Calculated properties

crystal & symmetry & functional & remark & result & observed \\
\hline
rhombohedral GdOF & - & DFT (r2SCAN) & - & energy above hull 0.0 meV/atom; cohesive energy 6.69 eV/atom; density 7.70 g/cm³ & GdOF (phase not stated): density 7.67 g/cm³ \\
orthorhombic Ca5SiO4(AsO4)2 & #19 & DFT (r2SCAN) & - & energy above hull 0.0 meV/atom; cohesive energy 5.54 eV/atom; density 3.44 g/cm³ & - \\
monoclinic FeGaCl6 & #8 & r2SCAN+U+rVV10 & - & energy above hull 56 meV/atom; density 2.46 g/cm³ & - \\
orthorhombic SrLaON & #57 & DFT (r2SCAN) & - & energy above hull 74 meV/atom; cohesive energy 5.52 eV/atom; density 5.08 g/cm³ & - \\
monoclinic RbTe3 & #12 & r2SCAN+rVV10 & - & energy above hull 84 meV/atom; cohesive energy 2.56 eV/atom; density 4.93 g/cm³; formation energy with spin-orbit coupling -0.477 eV/atom & - \\
orthorhombic CsK2AgS2 & #58 & r2SCAN+rVV10 & - & energy above hull 0.0 meV/atom; cohesive energy 3.04 eV/atom; density 3.39 g/cm³ & - \\
triclinic Ba8Fe8O21 & #1 & r2SCAN+U & - & energy above hull 22 meV/atom; density 5.87 g/cm³ & - \\
triclinic C8H19N2O2PS2 & #2 & r2SCAN+rVV10 & - & energy above hull 116 meV/atom; cohesive energy 4.18 eV/atom; density 1.41 g/cm³ & - \\
rhombohedral Sn7TeBr12 & #148 & r2SCAN+rVV10 & - & energy above hull 63 meV/atom; cohesive energy 2.94 eV/atom; density 4.36 g/cm³; formation energy with spin-orbit coupling -0.702 eV/atom & - \\
monoclinic P4O7 & #14 & r2SCAN+rVV10 & - & energy above hull 120 meV/atom; cohesive energy 4.91 eV/atom; density 2.57 g/cm³ & - \\
trigonal Rh3TeBr7 & #156 & r2SCAN+rVV10 & - & energy above hull 11 meV/atom; cohesive energy 3.30 eV/atom; density 5.83 g/cm³; formation energy with spin-orbit coupling -0.541 eV/atom & - \\
monoclinic Li3Ca2TaSe6 & #12 & DFT (r2SCAN) & - & energy above hull 38 meV/atom; cohesive energy 4.19 eV/atom; density 4.66 g/cm³; formation energy with spin-orbit coupling -1.525 eV/atom & - \\
rhombohedral Li2PbCdBr6 & #146 & r2SCAN+rVV10 & - & energy above hull 37 meV/atom; cohesive energy 2.94 eV/atom; density 4.95 g/cm³; formation energy with spin-orbit coupling -1.257 eV/atom & - \\
hexagonal Ba3InRu2O9 & #194 & DFT (r2SCAN) & - & energy above hull 0.0 meV/atom; cohesive energy 5.27 eV/atom; density 6.85 g/cm³ & - \\
triclinic C14H14IN3O3S & #2 & r2SCAN+rVV10 & - & energy above hull 273 meV/atom; cohesive energy 4.82 eV/atom; density 1.93 g/cm³; formation energy with spin-orbit coupling -0.149 eV/atom & - \\
monoclinic Sr2GaSbO6 & #14 & DFT (r2SCAN) & - & energy above hull 0.0 meV/atom; cohesive energy 5.07 eV/atom; density 6.30 g/cm³; formation energy with spin-orbit coupling -2.466 eV/atom & Sr2GaSbO6 (tetragonal, I4/m): density 6.22 g/cm³ \\
rhombohedral CdGa4Sb4Se & #160 & r2SCAN+rVV10 & - & energy above hull 7 meV/atom; cohesive energy 3.04 eV/atom; density 5.59 g/cm³; formation energy with spin-orbit coupling -0.303 eV/atom & - \\
Sc2ZrMoO8 & Cmmm & DFT (r2SCAN) & - & energy above hull 76 meV/atom; cohesive energy 6.70 eV/atom; density 4.67 g/cm³ & - \\
vacancy-ordered double perovskite Cs2SnBr6 & - & r2SCAN+rVV10 & - & energy above hull 0.0 meV/atom; cohesive energy 3.01 eV/atom; density 4.58 g/cm³; formation energy with spin-orbit coupling -1.456 eV/atom & - \\
PtSe2O5 & C2/c & r2SCAN+rVV10 & - & energy above hull 68 meV/atom; cohesive energy 3.89 eV/atom; density 6.22 g/cm³; formation energy with spin-orbit coupling -0.665 eV/atom & - \\
Th2(CN2)N2 & I4/mmm & DFT (r2SCAN) & - & energy above hull 150 meV/atom; cohesive energy 6.84 eV/atom; density 7.66 g/cm³; formation energy with spin-orbit coupling -1.315 eV/atom & - \\
rhombohedral Tl3Tm3PaS8 & #166 & r2SCAN+rVV10 & 4f levels left out & energy above hull 33 meV/atom; density 6.62 g/cm³; net moment without 4f moments 0.00 μB per formula unit; formation energy with spin-orbit coupling -1.711 eV/atom & - \\
hexagonal Cs2I3O8(IO3) & #173 & DFT (r2SCAN) & - & energy above hull 0.0 meV/atom; cohesive energy 2.92 eV/atom; density 4.91 g/cm³; formation energy with spin-orbit coupling -0.695 eV/atom & - \\
orthorhombic Lu3TaO7 & #63 & DFT (r2SCAN) & - & energy above hull 47 meV/atom; cohesive energy 7.34 eV/atom; density 9.86 g/cm³; formation energy with spin-orbit coupling -3.625 eV/atom & - \\